MACE-MPA-0 (machine-learned potential) predicts that MgSc5Mn3Ni3 in Imm2, #44 has a conventional cell volume (Z = 2) of 396.3 Å³.
r2SCAN meta-GGA predicts that Fe2AlV in Cmmm, #65 has a conventional cell volume (Z = 2) of 91.25 Å³.
DFT (PBE) gives high-pressure Ama2 LiBH4 a conventional cell volume (24 atoms) of 207.1 Å³.
DFT-LDA predicts that Pb2TiSnO6 in I4mm, #107 has a conventional cell volume of 251.1 Å³ and a number of atoms in the cell of 20.
DFT (PBE) gives Hf2Pd2InSb in I-42d, #122 a conventional cell volume of 517.0 Å³ and a number of formula units Z of 4.
MACE-MPA-0 (machine-learned potential) predicts that MgY2O4 in I4/mmm has a conventional cell volume (Z = 2) of 172.1 Å³.
DFT (PBEsol) predicts that Al4C2SSe in I-4, #82 has a conventional cell volume of 252.8 Å³, a number of atoms in the cell of 16 and a volume per atom of 15.80 Å³.
DFT (PBEsol) gives Ca3MgFe2O9 in P-3m1 a conventional cell volume (15 atoms) of 159.4 Å³.
HSE06+D3 gives PdTe7O15 in P1, #1 a conventional cell volume of 328.2 Å³, a number of formula units Z of 1 and a volume per atom of 14.27 Å³.
r2SCAN+rVV10 gives Cs2AgBiBr6 in Fm-3m, #225 a conventional cell volume of 1418 Å³ and a number of formula units Z of 4.
vdW-DF3-opt1 predicts that Au3Zn in P63/mmc, #194 has a conventional cell volume of 131.6 Å³ and a number of formula units Z of 2.
rev-vdW-DF2 gives ZrAu2 in I4/mmm, #139 a conventional cell volume (6 atoms) of 112.5 Å³ and a volume per atom of 18.75 Å³.
r2SCAN meta-GGA predicts that CaIr2Si2 in I4/mmm, #139 has a conventional cell volume (10 atoms) of 166.7 Å³.
r2SCAN meta-GGA predicts that Rb2CrF6 in I4/mmm has a conventional cell volume of 306.5 Å³, a number of formula units Z of 2 and a volume per atom of 17.03 Å³.
PET-OMAD-S (machine-learned potential) predicts that HfZrCN in R3m has a conventional cell volume (hexagonal axes, Z = 3) of 144.4 Å³.
PET-OMat-S (machine-learned potential) gives BiPb2TaO6 in C2/m, #12 a conventional cell volume of 308.7 Å³ and a number of atoms in the cell of 20.